- zincblende cadmium telluride (F-43m, #216), +1.5% biaxial strain in the (001) plane: DFT (PBEsol) calculated bandgap energy 0.54 eV; vs expt.: unstrained CdTe (F-43m): band gap 1.56 eV (bulk)
- InGaAs2 (Cm): hybrid DFT (HSE06) calculated bandgap energy 0.44 eV; vs expt.: Ga0.5In0.5As (alloy): band gap 0.8 eV (polycrystal, 100 K, direct, n = 5e16 to 2.5e18 cm-3, photoconductivity)